formula & space group & method & result \\
\hline
monoclinic AlBGa₂P₄ & Cm & GGA-PBEsol & cell volume (16 atoms) 284.8 Å³; volume per atom 17.80 Å³ \\
PtS & P42/mmc & PET-MAD-S 1.6 (machine-learned potential) & cell volume 74.56 Å³; number of atoms in the cell 4 \\
pyrite-type OsSe₂ & - & MACE-MPA-0 (machine-learned potential) & cell volume 214.8 Å³; number of atoms in the cell 12; volume per atom 17.90 Å³ \\
Al3As2Sb & I-4m2 & GGA-PBE & cell volume (12 atoms) 307.6 Å³ \\
monoclinic Ba₄LuO₁₀Y₃ & Cm & B3LYP+SOC & cell volume 680.6 Å³; number of formula units Z 2 \\
2H-CSi & - & DFT-LDA & cell volume 40.33 Å³; number of formula units Z 2 \\
ZnFeO2 & P4/mmm & DFT-LDA & cell volume (Z = 1) 37.78 Å³ \\
rhombohedral Al₂AsP & R3m & PBE+D4 & cell volume (hexagonal axes) 258.5 Å³; number of formula units Z 3 \\
trigonal K₂Sc₉Te₁₀ & P3̄m1 & r²SCAN+rVV10 & cell volume 596.8 Å³; number of formula units Z 1 \\
rhombohedral Cu₃GaHf₂ & R3̄m & r²SCAN+D3(BJ)-ATM & cell volume (hexagonal axes, 18 atoms) 269.7 Å³ \\
orthorhombic FeNi₂ & Cmcm & r²SCAN & cell volume 131.8 Å³; number of atoms in the cell 12 \\
monoclinic AsHgInSe & Cm & HSEsol & cell volume 223.4 Å³; number of formula units Z 2 \\